DFT results

HSE06 hybrid DFT gives the neutral Si vacancy (next to 2 Si and 2 Sn) in Ge3 Si4 Sn5 (P1, triclinic) (24-atom supercell, referenced to the pure elements) (remark: doubtful: it includes the strain energy of another functional's geometry) a ΔE_f of 2.1 eV.

r2SCAN+rVV10 predicts that a neutral Se vacancy in Ge8Te7Se (R3m) (Se-rich) has a ΔE_f of 2.4 eV.

r2SCAN meta-GGA gives the neutral Tb vacancy in intermetallic Tb₃Pt₄Ga₄ (Immm, orthorhombic) (in the terbium-rich limit) a ΔE_f of 3.3 eV.

MACE-MPA-0 (machine-learned potential) gives the neutral Ti vacancy (12-fold site) in Co7 Ge3 Si3 Ti4 (R3m, rhombohedral) (34-atom supercell, referenced to the pure elements) a ΔE_f of 3.0 eV.

N12 gives neutral vanadium on the Cr site (site 3 of 3) in intermetallic V₃Cr₅ (Cmmm, orthorhombic) (V-rich limit, 32-atom supercell) (remark: doubtful: it includes the strain energy of another functional's geometry) a ΔE_f of 0.0 eV.

MACE-MPA-0 (machine-learned potential) predicts that the neutral Pd vacancy in intermetallic Pd₂Au₂AgCu₂ (C2/m, monoclinic) (28-atom supercell, referenced to the pure elements) has a ΔE_f of 1.0 eV.

r2SCAN+rVV10 gives a neutral Sb vacancy in YSbSe3 (P21/m) (Sb-rich) a ΔE_f of 2.6 eV.

r2SCAN+rVV10 predicts that a neutral O interstitial in HfZrGa2 (C2) (32-atom cell, from the pure elements) has a ΔE_f of -4.2 eV.

r2SCAN meta-GGA predicts that the neutral Mg vacancy in magnesium cobalt gallium carbide (MgCo₆GaC₂) (Fm3̄m, cubic) (40-atom supercell, referenced to the pure elements) has a ΔE_f of 2.8 eV.

r2SCAN meta-GGA predicts that a neutral Al vacancy in CaAlTaO5 (C2/c) (Al-rich) has a ΔE_f of 11.5 eV.

r2SCAN meta-GGA predicts that the neutral O vacancy in orthorhombic Ba₂In₂O₅ (Wyckoff 8c, x = 0.14, y = 0.05, z = 0.47, oxygen-rich) has a ΔE_f of 3.2 eV.

r2SCAN meta-GGA predicts that the neutral Zn vacancy in copper zinc oxide (Cu₂ZnO₄) (Fd3̄m, cubic) (in the zinc-rich limit) has a ΔE_f of 6.0 eV.

r2SCAN meta-GGA predicts that the neutral Ru vacancy in magnesium ruthenium boride (Mg₂Ru₅B₄) (Pbam, orthorhombic) (4h site at (0.11, 0.74, 0.5), Ru-rich conditions) has a ΔE_f of 2.1 eV.

r2SCAN meta-GGA gives the neutral W vacancy (14-fold site) in intermetallic Nb₃W₂Mo (P4mm, tetragonal) (24-atom supercell, referenced to the pure elements) a ΔE_f of 3.9 eV.

r2SCAN meta-GGA gives the neutral Sc vacancy in P3 S1 Sc6 Se2 (C2/m, monoclinic) (Wyckoff 4i, x = 0.16, y = 0, z = 0.1, scandium-rich growth) a ΔE_f of 2.7 eV.

DFT-LDA gives the neutral Si vacancy in yttrium palladium silicide (YPd₂Si) (P6₃/mmc, hexagonal) (32-atom supercell, referenced to the pure elements) (remark: doubtful: it includes the strain energy of another functional's geometry) a ΔE_f of 2.8 eV.